Calculated properties

r²SCAN run on ScCrO₄ (Cmcm) finished: density of states within about 0.4 eV of the Fermi energy = 0.354 states/eV per atom, spin polarization ratio near the Fermi energy = 99.97 %, largest on-site spin moment = 0.849 μ_B
optPBE-vdW run on AgCu₂O₄ (Imma) finished: density of states within about 0.4 eV of the Fermi energy = 0.458 states/eV per atom
GGA-PBEsol run on BaCaCu₈P₄ (C2/m), biaxial ε_∥ = -0.75%, (100) plane finished: density of states within about 0.4 eV of the Fermi energy = 0.352 states/eV per atom, strain energy per atom = 0.976 meV atom⁻¹, mean in-plane stress σ_∥ (positive = tensile) = -1.180 GPa
r²SCAN run on theta-MnN (I4/mmm), -3% uniaxial strain along [110] finished: density of states within about 0.4 eV of the Fermi energy = 0.301 states/eV per atom, maximum phonon frequency at Γ (simulation cell) = 555.2 1/cm, largest on-site spin moment = 3.403 μ_B, strain energy per atom = 7.802 meV atom⁻¹, stress along the uniaxial loading direction (positive for tension) = -10.38 GPa; vs observed: unstrained MnN (θ, tetragonally distorted rocksalt, I4/mmm): ordered moment 3.3 μB (for Mn, 298 K, neutron powder diffraction)
WC run on Ni₂In₃ (P3̄m1) finished: density of states within about 0.4 eV of the Fermi energy = 0.349 states/eV per atom
optB88-vdW run on TiNb2Mo3 (P4/mmm), Cr substituting for Nb, 1 in 8 finished: density of states within about 0.4 eV of the Fermi energy = 0.994 states/eV per atom
r²SCAN run on C15 YbFe2 (Fd-3m), neutral H interstitial, 24-atom cell (remark: 4f moments left out) finished: density of states within about 0.4 eV of the Fermi energy = 0.962 states/eV per atom, spin polarization ratio near the Fermi energy = -56.40 %, cell spin magnetic moment = 34.86 μ_B, largest on-site spin moment = 2.447 μ_B
LAK run on BaCa₂Si₆ (R3̄) finished: density of states within about 0.4 eV of the Fermi energy = 0.135 states/eV per atom
r²SCAN run on V₃Zn₆Al₂Ga (C2/m) finished: density of states within about 0.4 eV of the Fermi energy = 0.332 states/eV per atom, maximum phonon frequency at Γ (simulation cell) = 355.3 1/cm, energy of mixing ΔE_mix (reference states: VZn₂Ga and VZn₂Al, both in space group P4/mmm) = 0.810 meV atom⁻¹
DFT-LDA run on 6R-tantalum(IV) selenide (R3m), Te(Ta) (site 2 of 2), site fraction 1/8 finished: density of states within about 0.4 eV of the Fermi energy = 0.484 states/eV per atom
r²SCAN run on Mn₂IrO₄ (Imma), Imma ordering, 62% unlike pairs (remark: not the ground state) finished: density of states within about 0.4 eV of the Fermi energy = 0.415 states/eV per atom, spin polarization ratio near the Fermi energy = 42.35 %, largest on-site spin moment = 4.251 μ_B, configurational energy (Cmmm ordering taken as zero) = 182.6 meV atom⁻¹
GGA-PBEsol run on Fe₂PtPd (P2/m) finished: density of states within about 0.4 eV of the Fermi energy = 0.757 states/eV per atom, spin polarization ratio near the Fermi energy = -41.51 %, largest on-site spin moment = 2.927 μ_B